Simulation summary

Calculations on (H6IO6)(HSO4) (P-1) with r2SCAN+rVV10 yield a rigidity modulus of 9.6 GPa, a modulus of elasticity of 24.0 GPa, a Poisson's ratio σ of 0.24, a mass density of 2.91 g/cc, a bulk modulus of elasticity of 14.7 GPa and a universal elastic anisotropy index of 2.9.

Calculations on the (4-3-11) surface of Nb6Tc7Al (R-3) with r2SCAN yield a surface energy γ of 3.10 J m-2.